DFT results

arsenic telluride (Cm)
functional: G0W0 from r2SCAN (with r2SCAN's spin-orbit coupling added)
computed spin-orbit-corrected G0W0 minimum direct gap: 0.74 eV
computed G₀W₀+SOC gap difference E_g(direct) − E_g(fundamental): 0.17 eV

Ba3Mo2O9 (R-3c)
functional: G0W0 from r2SCAN (with r2SCAN's spin-orbit coupling added)
computed spin-orbit-corrected G0W0 minimum direct gap: 4.81 eV
computed G₀W₀+SOC gap difference E_g(direct) − E_g(fundamental): 0.04 eV